{"compound": "AsGeHK2", "space_group": "P2_1/m", "method": "r²SCAN+rVV10", "first-shell ⟨d⟩ at the K site [Å]": 2.627}